{"compound": "CuAmOS", "space_group": "P4/nmm", "method": "r2SCAN meta-GGA", "Fermi-level DOS projected onto Cu 3d orbitals (per eV per Cu atom)": 0.16, "Fermi-level DOS projected onto Am 6d orbitals (per eV per Am atom)": 0.050, "Fermi-level DOS projected onto Am 5f orbitals (per eV per Am atom)": 1.03, "Fermi-level DOS projected onto O 2p orbitals (per eV per O atom)": 0.15, "Fermi-level DOS projected onto S 3p orbitals (per eV per S atom)": 0.23}
{"compound": "SrRh3Cu2", "space_group": "P6/mmm", "method": "r2SCAN meta-GGA", "Fermi-level DOS projected onto Sr 4d orbitals (per eV per Sr atom)": 0.13, "Fermi-level DOS projected onto Rh 4d orbitals (per eV per Rh atom)": 0.85, "Fermi-level DOS projected onto Cu 3d orbitals (per eV per Cu atom)": 0.17}